Simulation summary

r2SCAN+U gives AgMoPO4F2 (space group C2) a cell volume V (72 atoms) of 1066 Å³.
SevenNet-l3i5 (machine-learned potential) gives scandium aluminate (space group C2/m, #12) a volume of the unit cell (Z = 4) of 214.0 Å³.
DFT-PBEsol predicts that WPtNi (space group I4mm, #107) has a unit-cell volume (Z = 2) of 81.53 Å³.
DFT-r2SCAN gives CuCrRhSe₄ (space group Imma, #74) a cell volume (28 atoms) of 550.2 Å³ and a volume per atom of 19.65 Å³.
PET-OMAD-S (machine-learned potential) gives TaWVP₃ (space group Cm, #8) a volume of the conventional unit cell (Z = 2) of 170.9 Å³.
r2SCAN+U gives barium manganite (space group P6̄m2, #187) a volume of the unit cell of 390.3 Å³ and a number of atoms in the cell of 30.
MACE-MPA-0 (machine-learned potential) gives Sn3Ge3Si4 (space group Imm2) a unit cell volume (20 atoms) of 504.2 Å³ and a volume per atom of 25.21 Å³.
DFT-r2SCAN gives VFeB3 (space group Cmcm) a cell volume V (Z = 4) of 156.8 Å³.
DFT-r2SCAN predicts that silver ditungstate (space group P1̄, #2) has a unit cell volume of 300.5 Å³ and a number of atoms in the cell of 22.
PET-OMat-S (machine-learned potential) gives HfPtSi (space group P63mc) a cell volume (6 atoms) of 102.2 Å³.
r2SCAN+rVV10 predicts that GaAl4Sb5 (space group R3m) has a conventional cell volume (hexagonal axes) of 871.5 Å³, a number of atoms in the cell of 30 and a volume per atom of 29.05 Å³.
DFT-PBEsol predicts that CdGe₂ (space group R3̄m, #166) has a volume of the conventional unit cell (hexagonal axes, 9 atoms) of 197.2 Å³ and a volume per atom of 21.91 Å³.